Simulation summary

Ta₃V₃Si₂ (space group No. 155) by rev-vdW-DF2 => cell volume (hexagonal axes) 355.4 Å³, number of atoms in the cell 24
Ni₂GaSi₂ (space group No. 139) by r2SCAN => volume of the unit cell (10 atoms) 122.6 Å³, volume per atom 12.26 Å³
BeCdSn₂P₄ (space group No. 82) by PET-OMat-S (machine-learned potential) => unit cell volume 367.5 Å³, number of formula units Z 2
MnVO₃ (space group No. 2) by r2SCAN+U => unit cell volume (Z = 2) 106.0 Å³, volume per atom 10.60 Å³
Sc₂S₃ (discandium trisulfide) (space group No. 12) by PET-MAD-S 1.6 (machine-learned potential) => conventional cell volume (20 atoms) 426.4 Å³
BaLaCuS₃ (space group No. 62) by r2SCAN+rVV10 => unit-cell volume (24 atoms) 562.1 Å³
Li2BeSi (space group P63/mmc) by PBE => conventional cell volume (8 atoms) 110.7 Å³, volume per atom 13.84 Å³
TiNi3Zn2 (space group P4/mmm) by r2SCAN => conventional cell volume (Z = 1) 72.71 Å³
ordered InP₀.₈As₀.₂ (space group No. 119) by GFN1-xTB (tight binding) => unit cell volume 537.7 Å³, number of atoms in the cell 20, volume per atom 26.88 Å³
WRuIrCo (space group No. 47) by MACE-MPA-0 (machine-learned potential) => unit cell volume 54.56 Å³, number of atoms in the cell 4, volume per atom 13.64 Å³
ErCuAs₂ (space group No. 129) by r2SCAN => unit-cell volume (8 atoms) 145.8 Å³
BaPtAl₂ (space group No. 160) by PBEsol => conventional cell volume (hexagonal axes, 12 atoms) 297.5 Å³, volume per atom 24.79 Å³
TlCuPaSe₄ (space group No. 11) by r2SCAN+rVV10 => unit cell volume (Z = 2) 345.8 Å³
GeSi₃ (space group No. 63) by PBEsol => volume of the unit cell 330.3 Å³, number of formula units Z 4
YNbN₂ (space group No. 166) by PBE => unit cell volume (hexagonal axes) 148.1 Å³, number of formula units Z 3
BaHF (barium fluorohydride) (space group No. 216) by LDA => cell volume 227.2 Å³, number of formula units Z 4, volume per atom 18.93 Å³